Computed values

ScIr3B2 (P6/mmm) by r2SCAN meta-GGA (remark: the magnetic order is undecided) -> net spin moment 0.00 μ_B/atom
Na2TeO3 (Cc) by G₀W₀@r²SCAN -> minimum direct G0W0 band gap (r2SCAN starting point) 5.34 eV, offset of the smallest direct gap above the band gap in G0W0 starting from r2SCAN 0.00 eV